First-principles data

Al₂ScLiO₅ (Cmcm, No. 63)
functional: DFT-r2SCAN
volume of the unit cell (36 atoms): 311.8 Å³

BiAuO₂ (P3m1, No. 156)
functional: DFT-PBE
volume of the unit cell (4 atoms): 75.35 Å³
volume per atom: 18.84 Å³

FeScCaH₆ (F4̄3m, No. 216)
functional: DFT-r2SCAN
volume of the unit cell (36 atoms): 302.8 Å³

VMn2Ga (Fm-3m)
functional: DFT-r2SCAN
remark: doubtful
volume of the unit cell: 221.7 Å³
number of formula units Z: 4

Nb₄Gd₃O₃ (I4/mmm, No. 139)
functional: DFT-r2SCAN
volume of the unit cell (20 atoms): 340.6 Å³

TaGe (P6₃/mmc, No. 194)
functional: DFT (LDA)
volume of the unit cell: 83.83 Å³
number of formula units Z: 2
volume per atom: 20.96 Å³

Na3Bi (Fm-3m)
functional: DFT-PBEsol
volume of the unit cell: 441.9 Å³
number of formula units Z: 4
volume per atom: 27.62 Å³

Sn4Ge8SeS3Te8 (P3m1)
functional: DFT-PBE
volume of the unit cell: 666.7 Å³
number of formula units Z: 1

Mn₂NiRb₄O₆ (C2/m, No. 12)
functional: PBE+U
volume of the unit cell (26 atoms): 516.4 Å³

AuCsS (Cmcm, No. 63)
functional: DFT-r2SCAN
volume of the unit cell (Z = 4): 407.7 Å³

InCd₂AgSe₄ (Cm, No. 8)
functional: DFT-PBEsol
volume of the unit cell: 442.5 Å³
number of atoms in the cell: 16

CdZnNa₂As₂ (P4̄m2, No. 115)
functional: DFT-HSE06
volume of the unit cell: 133.1 Å³
number of formula units Z: 1

Mo₂WS₆ (P3m1, No. 156)
functional: r2SCAN+rVV10
volume of the unit cell (Z = 1): 167.8 Å³

Zn₄Cu₅Ni₂ (C2/m, No. 12)
functional: DFT-r2SCAN
volume of the unit cell (Z = 2): 260.9 Å³

Sn₃Ge₂ (R3̄m, No. 166)
functional: rVV10
volume of the unit cell (hexagonal axes, 15 atoms): 388.5 Å³
volume per atom: 25.90 Å³

SnSiC₂ (P4̄m2, No. 115)
functional: DFT (LDA)
volume of the unit cell (4 atoms): 50.45 Å³

MgHg2ZnSe4 (C2)
functional: MACE-MPA-0 (machine-learned potential)
volume of the unit cell: 448.0 Å³
number of formula units Z: 2
volume per atom: 28.00 Å³

CuAu-ordered GaInSb₂
functional: PET-OMAD-S (machine-learned potential)
volume of the unit cell: 126.0 Å³
number of formula units Z: 1

GaPd₃Mg₄ (P4/mmm, No. 123)
functional: DFT-r2SCAN
volume of the unit cell (Z = 1): 130.4 Å³

ErAu2 (I4/mmm)
functional: MACE-MPA-0 (a learned potential that was trained on PBE), at its own relaxed structure and not DFT's
volume of the unit cell: 125.5 Å³
number of atoms in the cell: 6

Cd₂Cu₃Co₆Pr (P6₃/mmc, No. 194)
functional: DFT-PBE
volume of the unit cell: 348.5 Å³
number of atoms in the cell: 24

Fe₂TbB₂ (I4/mmm, No. 139)
functional: DFT-PBEsol
volume of the unit cell (Z = 2): 119.0 Å³

AgTi (P4/mmm, No. 123)
functional: DFT-PBEsol
volume of the unit cell: 32.49 Å³
number of formula units Z: 1
volume per atom: 16.24 Å³

Ta₃SbSe₁₀ (P4mm, No. 99)
functional: DFT-PBEsol
volume of the unit cell: 598.4 Å³
number of atoms in the cell: 14

SnGa₂MgN₄ (I4̄2m, No. 121)
functional: PET-OMAD-S+D3(BJ) (machine-learned potential)
volume of the unit cell (16 atoms): 197.6 Å³
volume per atom: 12.35 Å³

GaInCu₂Se₄ (I4̄, No. 82)
functional: PET-OMat-S+D3(BJ) (machine-learned potential)
volume of the unit cell (16 atoms): 367.9 Å³
volume per atom: 22.99 Å³

Sn₂Y (P6/mmm, No. 191)
functional: r2SCAN-L
volume of the unit cell: 80.92 Å³
number of atoms in the cell: 3

Mo₅WNb₆ (Immm, No. 71)
functional: DFT-r2SCAN
volume of the unit cell (Z = 2): 401.0 Å³

SnZn₃SeTe₃ (P4/mmm, No. 123)
functional: PET-OMAD-S (machine-learned potential)
volume of the unit cell (8 atoms): 191.6 Å³

In₃Sc₇S₁₂ (Cm, No. 8)
functional: r2SCAN+rVV10
volume of the unit cell: 997.5 Å³
number of atoms in the cell: 44

TaNbS5 (Pmn21)
functional: DFT-PBE
volume of the unit cell: 451.5 Å³
number of formula units Z: 2

CdLi₂SiTe₄ (I4̄, No. 82)
functional: DFT-r2SCAN
volume of the unit cell: 498.4 Å³
number of formula units Z: 2